DFT results

When Be2Na2AsP (Imma) is calculated with r2SCAN+D3(BJ)-ATM, the formation energy from the elements is -0.55 eV per atom.
We ran r2SCAN+rVV10 on CuKCsSb (Cmcm) and found that its electric field gradient Vzz at Cs is -6.21 ×10²¹ V/m², its ηQ(Cs) is 0.28, its magnitude of the Cs quadrupole coupling constant is 0.515 MHz, its position of the highest-frequency peak in the cesium NQR spectrum is 0.109 MHz, its electric field gradient Vzz at K is -0.51 ×10²¹ V/m² and its ηQ(K) is 0.70.
When Hg2Th3C (Pmmn) is calculated with anisotropic Eliashberg theory in PBEsol, the Tc (aniso. Eliashberg) is 0.6 K.
When Zn2Mg4Y (P42/mnm) is calculated with DFT-r2SCAN, the reflectivity at 450 nm is 61 %, the reflectivity at 550 nm is 70 %, the reflectivity at 633 nm is 74 % and the reflectivity at 650 nm is 74 %.
We ran DFT-HSE06 on ZnGeSe3 (I-42d) and found that its theoretical Eg^dir is 1.81 eV.
When RePbSrLiO6 (R3) is calculated with DFT-r2SCAN, the magnetic moment per atom is 0.00 μB per atom.
When free holes in GaInCu2Se4 (I-42m) is calculated with r2SCAN + SOC (remark: The undoped crystal's own electrons and holes change the coefficient by 10 μV/K or more up to 10¹⁹ per cm³ at 300 K, up to 10¹⁹ at 600 K and up to 10²⁰ at 900 K, and the second set's often at heavier doping and lower temperature too. Those values, of which some even have their sign reversed, hang on the gap, and on giving electrons and holes the same relaxation time. r2SCAN usually makes a gap too narrow. HSE06 gives these bands a gap of 0.78 eV), the maximum power factor divided by relaxation time at 300 K is 13 ×10¹⁰ W/(m K² s), the maximum power factor divided by relaxation time at 600 K is 42 ×10¹⁰ W/(m K² s) and the maximum power factor divided by relaxation time at 900 K is 70 ×10¹⁰ W/(m K² s).
When PaGa2Br6 (R-3) is calculated with r2SCAN+rVV10, the convex hull distance ΔE_hull is 78 meV/atom, the cohesive energy Ec is 3.56 eV per atom, the crystal density is 4.58 g cm⁻³ and the E_form (SOC) is -1.135 eV per atom.
We ran r2SCAN+rVV10 on La2SiTe (P63/mmc) and found that its unscreened plasma frequency is 0.72 eV, its root-mean-square Fermi velocity is 3.26 ×10⁵ m/s, its ρλ is 345 ×10⁻¹⁶ Ω m², its lowest plasma frequency ωp is 0.46 eV, its maximum plasma frequency is 0.81 eV and its resistivity scaling figure of merit ρλ for the best axis is 291 ×10⁻¹⁶ Ω m².
We ran DFT-r2SCAN on Ti2Co2Ni (Cmcm) and found that its ⟨V_Bader⟩(Ti) is 9.6 Å^3, its ⟨V_Bader⟩(Co) is 14.8 Å^3 and its ⟨V_Bader⟩(Ni) is 15.1 Å^3.
When Nb4Na2O11 (R-3c) is calculated with DFT-r2SCAN, the electric field gradient Vzz at Na is 0.36 ×10²¹ V/m², the ηQ(Na) is 0.00, the magnitude of the Na quadrupole coupling constant is 0.896 MHz and the position of the highest-frequency peak in the sodium NQR spectrum is 0.448 MHz.
We ran SevenNet-0+D3(BJ) (machine-learned potential) on InCdAsTe (R3m) and found that its Hill shear modulus is 11.33 GPa, its Hill Young's modulus EH is 31.20 GPa, its elastic stiffness coefficient c11 is 56.41 GPa, its elastic stiffness coefficient c12 is 32.57 GPa, its elastic stiffness coefficient c13 is 33.47 GPa and its elastic stiffness coefficient c33 is 68.75 GPa.
We ran r2SCAN + SOC on Ag2BaTe2Se6 (P-1) and found that its valence-band spin splitting is 0.00 meV, its k-linear spin-splitting coefficient of the valence band is 0.00 eV Å, its spin splitting of the conduction band is 0.00 meV and its CB spin-splitting coefficient α is 0.00 eV Å.
When As vacancy in Ca5Sn2As6 (Pbam) (site 4h at 0.07 0.39 0.5) is calculated with r2SCAN+rVV10 with HSE06 band edges (remark: further charges may be stable), the (+/0) CTL above the VBM is 0.79 eV and the (+/0) CTL below the CBM is 0.01 eV.
When SrBa2 (Immm) is calculated with DFT-r2SCAN, the Ba atomic magnetic moment μ(Ba) is 0.07 μB.
We ran r2SCAN+U on SnCrO2 (P63/mmc) and found that its Cr phonon band center is 307 1/cm, its Sn phonon band center is 113 1/cm and its O phonon band center is 434 1/cm.
When C7H5Cl2N3 (P-1) is calculated with r2SCAN+rVV10, the convex hull distance ΔE_hull is 388 meV/atom, the cohesive energy Ec is 4.81 eV per atom and the crystal density is 1.71 g cm⁻³.
We ran DFT-r2SCAN on EuLiP4O12 (C2/c) and found that its elastic constant C46 is 6.8 GPa.
We ran DFT-r2SCAN on NbCuS2 (P63/mmc) and found that its elastic shear modulus is 38.9 GPa, its Young's modulus is 104 GPa, its Poisson's ratio σ is 0.34, its crystal density is 5.10 g cm⁻³, its B is 99.4 GPa and its universal anisotropy index A^U is 5.7.
When Fd-3m Ge(110) on P41212 MgAs4(100) is calculated with r2SCAN+rVV10, the interfacial work of separation is 1.10 J m⁻² and the shortest distance across the interface is 2.43 Å.
We ran DFT-r2SCAN on a (110)-oriented surface of luzonite-type In0.25Ga0.75P (top layer P, then 2 Ga, from the bulk band edges) and found that its surface ionization energy is 5.55 eV.
When Cmcm Pd3S(001) on P-3m1 La2O2S(0001) is calculated with r2SCAN+rVV10, the shortest distance across the interface is 2.06 Å.
We ran r2SCAN+rVV10 on Ta3I7 (Cmce) and found that its hole DOS mass mdh is 2.9 mₑ, its NV (300 K) is 1.2e+20 per cm³ and its energy separation ΔE to the next valence band is 0.00 eV.
When a-SrO-SiO2-Al2O3 (molar ratio 48.9:42.4:8.7) is calculated with DFT-HSE06 (remark: a learned potential made the glass), the theoretical bandgap with tail states is 5.349 eV.
When wurtzite GaP (temperature: 600 K) is calculated with DFT-r2SCAN, the cubic anharmonic force as a percentage of the harmonic force at classical thermal displacements is 22, the Γ_4ph as a percentage of Γ_total for heat-carrying phonons is 32 and the percent of lattice heat conduction due to interband phonon tunneling is 0.00.
When ordered Sn0.4Ge0.6 (R3m) is calculated with DFT-r2SCAN, the DOS within ~0.2 eV of EF is 0.034 states/eV per atom.
We ran DFT-r2SCAN on Cu3SrS3 (R-3) and found that its formation energy from the elements is -0.86 eV per atom.
We ran r2SCAN+rVV10 on C24H30Cl4N4O2 (P-1) and found that its mh* along [01−1] is 1.4 mₑ and its hole eff. mass (10° from [1−1−1]) is 31 mₑ.
When Pnma GeS(100) on P63mc MgTe(10-10) is calculated with r2SCAN+rVV10 with HSE06 band edges, the valence band offset (film relative to the substrate) is 0.0811 eV and the conduction band offset (film relative to the substrate) is -1.34 eV.
We ran DFT-r2SCAN on a neutral v_Se center (site 5 of 7) in Pt3SnSSe7 (P3m1) (48-atom supercell) and found that its DOS within ~0.4 eV of EF is 0.194 states/eV per atom.
When free carriers (electrons) in 2H-AlN is calculated with HSE06 + SOC, the Seebeck coefficient S at T = 300 K and doping concentration 1e+18 cm⁻³ is -341 uV/K, the Seebeck coefficient S at T = 300 K and doping concentration 1e+19 cm⁻³ is -158 uV/K and the Seebeck coefficient S at T = 300 K and doping concentration 1e+20 cm⁻³ is -43 uV/K.
When NiAuSn4 (P4/mmm) is calculated with DFT-r2SCAN, the DOS within ~0.4 eV of EF is 0.423 states/eV per atom.